Compound	Space group	System	Theory	Remark	Result
K2Cu2MnTe4	C2/m	-	r²SCAN + SOC	-	orbital moments (spins along [0.86 0 1], Cu) 0.002 μB; orbital moments (spins along [0.86 0 1], Mn) 0.049 μB; orbital moments (spins along b, Cu) -0.011 μB
La8Ge5I	I-4	-	r2SCAN	-	shear modulus 24 GPa; Young's modulus 63 GPa
tetragonal Cu2ZnGeS4(110) on a hexagonal LiO(11-20) substrate	-	-	r²SCAN+rVV10 with HSE06 band edges	-	valence offset (film less substrate) 0.78 eV; conduction offset (film less substrate) -1.92 eV
HgCd3Cl8	R-3m	Mn on Cd's site	r²SCAN+rVV10 with HSE06 band edges	-	transition level above valence band (0/-2) 3.58 eV; transition level below conduction band (0/-2) 0.20 eV
Cu2Cd0.5Mg0.5SiSe4	Pmn21	random substitutional alloy	r2SCAN	-	formation energy -0.56 eV/atom
Bi2AgO3F	P21/m	-	r²SCAN+rVV10	-	vibrational free energy (50 K) 41 meV/atom; vibrational free energy (100 K) 37 meV/atom; vibrational free energy (200 K) 18 meV/atom; vibrational free energy (298 K) -10 meV/atom; vibrational free energy (600 K) -137 meV/atom; vibrational free energy (1000 K) -363 meV/atom
IrRu3Hf4	I4/mmm	-	r2SCAN	-	net spin moment (with spin-orbit coupling) 0.33 μB per formula unit
Na2C13(BH4)	P3	-	optB86b-vdW	-	density 1.91 g/cm³; energy above competing phases 18 meV/atom; states at Fermi level 0.07 per eV per atom
VMg4N4	P-1	-	r2SCAN	-	elastic constant (C45) 22.8 GPa; elastic constant (C46) -4.6 GPa; elastic constant (C56) 0.6 GPa
CaGaAlSe4	P4/nbm	electrons	r²SCAN + SOC	-	highest power factor over relaxation time (300 K) 13 ×10¹⁰ W/(m K² s); highest power factor over relaxation time (600 K) 37 ×10¹⁰ W/(m K² s); highest power factor over relaxation time (900 K) 56 ×10¹⁰ W/(m K² s)
SnHfK2S4	P2/m	-	r²SCAN+rVV10	-	distance to the next valence band 1.80 eV
Sn3SeTeS	C2	-	r2SCAN	doubtful: the cells may differ in a second way, such as a distortion that only some of them made, so their differences needn't come from the stated change	density 5.739 g/cm³; mean distance to the nearest neighbour 2.865 Å